DFT results

La2Zn3Cd5 (C2) | optB88-vdW | density of states within about 0.2 eV of the Fermi level: 0.591 states/eV per atom